First-principles data

When tetragonal SrTiO3 (I4/mcm) is calculated with PET-OMat-S (machine-learned potential), the volume of the conventional unit cell (20 atoms) is 244.7 Å³ and the volume per atom is 12.23 Å³.
When NbW$_2$Sb (P4$_2$/mmc) is calculated with LDA, the volume of the conventional unit cell is 133.3 Å³ and the number of atoms in the cell is 8.
We ran r2SCAN+U on KCuH$_2$Se$_2$O$_6$Br (P2/c) and found that its volume of the conventional unit cell (Z = 2) is 391.8 Å³ and its volume per atom is 15.07 Å³.
We ran PBE on Al$_7$Ni$_5$Sc (Imm2) and found that its volume of the conventional unit cell (Z = 2) is 355.7 Å³ and its volume per atom is 13.68 Å³.
When Bi1 Ir2 P2 Sb1 (P2_1) is calculated with PBEsol, the volume of the conventional unit cell (12 atoms) is 227.6 Å³.
We ran r2SCAN+D3(BJ) on Sc$_4$Se$_3$Te$_3$ (C2/m) and found that its volume of the conventional unit cell (20 atoms) is 536.9 Å³.
When AlInSrTe$_2$Se$_2$ (Pnc2) is calculated with r2SCAN+D3(BJ)-ATM, the volume of the conventional unit cell (14 atoms) is 444.2 Å³.
When Zr3VGa2C2 (P-3m1) is calculated with PBEsol, the volume of the conventional unit cell is 245.7 Å³ and the number of formula units Z is 2.
When TaNb5Ru2 (I4/mmm) is calculated with MS-PBEl, the volume of the conventional unit cell is 267.6 Å³ and the number of formula units Z is 2.
We ran r2SCAN on NaBiTi$_2$O$_6$ (BNT) (Fm$\bar{3}$m) and found that its volume of the conventional unit cell (40 atoms) is 460.4 Å³ and its volume per atom is 11.51 Å³.
When NbS$_2$ (niobium(IV) sulfide) (C2/m) is calculated with r2SCAN+D3(BJ), the volume of the conventional unit cell (Z = 2) is 115.7 Å³.
When CsPa(AsO4)2 (P-3m1) is calculated with r2SCAN, the volume of the conventional unit cell (12 atoms) is 248.6 Å³ and the volume per atom is 20.72 Å³.
When Cu4AlTe5 (I-4) is calculated with BEEF-vdW, the volume of the conventional unit cell (Z = 2) is 546.8 Å³.
We ran LDA on In$_2$PdSi$_2$ (P$\bar{3}$m1) and found that its volume of the conventional unit cell is 98.91 Å³, its number of atoms in the cell is 5 and its volume per atom is 19.78 Å³.
We ran r2SCAN on RuZnLaBaO$_6$ (P1) and found that its volume of the conventional unit cell is 127.9 Å³ and its number of atoms in the cell is 10.
We ran PBE on AgMg$_2$Li (Fm$\bar{3}$m) and found that its volume of the conventional unit cell (16 atoms) is 297.4 Å³ and its volume per atom is 18.59 Å³.
When HfZnO$_3$ (R3c) is calculated with PBEsol, the volume of the conventional unit cell (hexagonal axes) is 342.5 Å³ and the number of atoms in the cell is 30.
We ran HSE06 on GaB4N4Sb (Imm2) and found that its volume of the conventional unit cell (20 atoms) is 183.8 Å³.
We ran r2SCAN on IrAsSe (Pmn2$_1$) and found that its volume of the conventional unit cell (Z = 2) is 110.3 Å³.
When SnAgPd$_2$ (P4/mmm) is calculated with r2SCAN, the volume of the conventional unit cell is 135.0 Å³ and the number of atoms in the cell is 8.
When ZrSnNb$_2$P$_6$O$_{24}$ (R3) is calculated with r2SCANh, the volume of the conventional unit cell (hexagonal axes, Z = 3) is 1478 Å³.
We ran PBE on B32 lithium aluminide and found that its volume of the conventional unit cell (Z = 8) is 256.8 Å³.
We ran r2SCAN+rVV10 on CuPbAg$_2$Br$_6$ (P1) and found that its volume of the conventional unit cell (10 atoms) is 275.2 Å³ and its volume per atom is 27.52 Å³.
We ran r2SCAN+rVV10 on MnSe (P63mc) and found that its volume of the conventional unit cell (4 atoms) is 98.56 Å³.
When HgRh$_2$Mg$_3$ (P$\bar{3}$m1) is calculated with r2SCAN, the volume of the conventional unit cell is 96.48 Å³ and the number of formula units Z is 1.
We ran SevenNet-0+D3(BJ) (machine-learned potential) on Ba$_2$AlTaO$_6$ (barium aluminum tantalate) (Fm$\bar{3}$m) and found that its volume of the conventional unit cell (40 atoms) is 513.4 Å³.
When WZ indium monophosphide is calculated with GFN1-xTB (tight binding), the volume of the conventional unit cell (4 atoms) is 106.8 Å³.
When marcasite-type osmium diantimonide is calculated with revTPSS, the volume of the conventional unit cell is 127.0 Å³ and the number of formula units Z is 2.
When Ta3VCr7Al (P3m1) is calculated with r2SCAN, the volume of the conventional unit cell is 162.8 Å³ and the number of atoms in the cell is 12.
We ran PET-OMat-S (machine-learned potential) on HfNbW2Si4 (Pmm2) and found that its volume of the conventional unit cell (Z = 1) is 128.6 Å³.
When AlGaTi$_2$ (P4/mmm) is calculated with MACE-MPA-0 (machine-learned potential), the volume of the conventional unit cell (4 atoms) is 63.63 Å³.
We ran PBE+D3(BJ) on AlScB$_2$N$_4$ (P3m1) and found that its volume of the conventional unit cell is 81.36 Å³ and its number of atoms in the cell is 8.